Calculated properties

## monoclinic MoGdO₄F (space group No. 14)
r²SCAN+U results
thermal-conductivity-weighted median phonon mean free path Λ50 at 300 K (Boltzmann transport, r2SCAN with Hubbard U): 23.5 nm
relative weight of four-phonon processes in the scattering of heat-conducting phonons at 300 K (r2SCAN+U Boltzmann transport): 20.5 %